Simulation summary

PBE gives CsCuCl2 in I-42d a formation energy of -1.21 eV per atom.